Computed values

Crystal & Symmetry & Theory & Result \\
\hline
B$_{4}$MnTa & No. 191 & r²SCAN with spin–orbit coupling & orbital moments (spins along c, Ta) -0.002 μB; orbital moments (spins along a, Ta) 0.000 μB \\
cubic Laves phase LaRu$_{2}$ & - & r²SCAN with spin–orbit coupling & orbital moments (spins along [110], La) 0.001 μB \\
V$_{4}$Zn$_{5}$ & No. 139 & r²SCAN with spin–orbit coupling & orbital moments (spins along c, V) -0.015 μB; orbital moments (spins along a, V) -0.013 μB \\
AuFeZr$_{4}$ & No. 124 & r²SCAN with spin–orbit coupling & orbital moments (spins along c, Fe) 0.020 μB \\
Co$_{2}$RuSc$_{4}$ & No. 166 & r²SCAN with spin–orbit coupling & orbital moments (spins along c, Ru) 0.003 μB; orbital moments (spins along a, Ru) 0.005 μB \\
NiPdRh & No. 107 & r²SCAN with spin–orbit coupling & orbital moments (spins along c, Ni) 0.072 μB; orbital moments (spins along a, Ni) 0.061 μB \\
FeIr2Al4 & R-3m & r²SCAN with spin–orbit coupling & orbital moments (spins along c, Fe) 0.097 μB; orbital moments (spins along c, Ir) 0.020 μB; orbital moments (spins along a, Fe) 0.078 μB \\
Ba$_{3}$Mn$_{2}$O$_{9}$Ti & No. 194 & r²SCAN with spin–orbit coupling & orbital moments (spins along c, Mn) -0.013 μB \\
CuHf$_{2}$Mn & No. 123 & r²SCAN with spin–orbit coupling & orbital moments (spins along c, Mn) -0.055 μB; orbital moments (spins along a, Mn) -0.027 μB; orbital moments (spins along a, Cu) 0.010 μB \\
FeIr$_{3}$ & No. 221 & r²SCAN with spin–orbit coupling & orbital moments (spins along c, Ir) -0.036 μB; orbital moments (spins along a, Ir) -0.037 μB \\
Mn$_{4}$NbPt$_{15}$ & No. 123 & r²SCAN with spin–orbit coupling & orbital moments (spins along c, Nb) 0.004 μB; orbital moments (spins along a, Nb) 0.004 μB \\
Ru$_{4}$Ta$_{3}$V & No. 47 & r²SCAN with spin–orbit coupling & orbital moments (spins along b, V) -0.007 μB; orbital moments (spins along a, V) -0.022 μB \\
AuCo$_{2}$MnN & No. 123 & r²SCAN with spin–orbit coupling & orbital moments (spins along a, Co) 0.065 μB \\
FeGe$_{2}$LaRh & No. 119 & r²SCAN with spin–orbit coupling & orbital moments (spins along [1 −1 0], Fe) 0.075 μB; orbital moments (spins along [1 −1 0], Rh) 0.000 μB \\
CrIrNi$_{6}$ & No. 139 & r²SCAN with spin–orbit coupling & orbital moments (spins along c, Cr) 0.028 μB \\
Nb2MnFe3 & P63/mmc & r²SCAN with spin–orbit coupling & orbital moments (spins along c, Nb) -0.007 μB; orbital moments (spins along a, Nb) -0.006 μB \\